In2Ba3O6 (I4/mmm), ion: Li, by: interstitial, directions: 1 by HSE06 (on a learned potential's structures, which DFT didn't relax again where its forces were small, with any size correction from that potential's own relaxations, and in HSE06's lattice) → migration barrier for interstitial Li along the easiest path, by HSE06 0.879 eV